{"compound": "K2VH7 (potassium vanadium hydride)", "space_group": "P3m1, no. 156", "method": "DFT (PBEsol)", "total spin moment per formula unit [μB]": 0.00}
{"compound": "Mg6OsS6O2", "space_group": "I4/mmm, no. 139", "method": "DFT (PBEsol)", "remark": "another spin order may be lower", "total spin moment per formula unit [μB]": 2.00}
{"compound": "intermetallic Ta4BeGa", "space_group": "P4/mcc, no. 124", "method": "DFT (r2SCAN)", "total spin moment per formula unit [μB]": 0.00}
{"compound": "Sr2CaWO6 (strontium calcium tungsten oxide)", "space_group": "C2/m, no. 12", "method": "DFT (r2SCAN)", "total spin moment per formula unit [μB]": 0.00}
{"compound": "Sc6Fe17Ga6Sb (scandium iron gallium antimonide)", "space_group": "Fm-3m, no. 225", "method": "DFT (r2SCAN)", "total spin moment per formula unit [μB]": 43.55}
{"compound": "TaVS2Se2", "space_group": "P3m1, no. 156", "method": "vdW-DF2", "remark": "another spin order may be lower", "total spin moment per formula unit [μB]": 0.95}
{"compound": "K2Cu3US5 (potassium copper uranium sulfide)", "space_group": "Cmcm, no. 63", "method": "r2SCAN+rVV10", "remark": "the magnetic order is undecided", "total spin moment per formula unit [μB]": 0.00}
{"compound": "intermetallic CoNiCu", "space_group": "I4mm, no. 107", "method": "PBEsol+SOC", "remark": "another spin order may be lower", "total spin moment per formula unit [μB]": 2.18}
{"compound": "YCo5Ge3 (yttrium cobalt germanide)", "space_group": "Cmcm, no. 63", "method": "DFT (r2SCAN)", "total spin moment per formula unit [μB]": 6.37}
{"compound": "BiGeNbSe6", "space_group": "P-31m", "method": "r2SCAN+rVV10", "total spin moment per formula unit [μB]": 0.00}
{"compound": "Ba2ZrPoO6", "space_group": "Fm-3m, no. 225", "method": "DFT (r2SCAN)", "total spin moment per formula unit [μB]": 0.00}
{"compound": "BaGa2Po4", "space_group": "I422, no. 97", "method": "r2SCAN+rVV10", "total spin moment per formula unit [μB]": 0.00}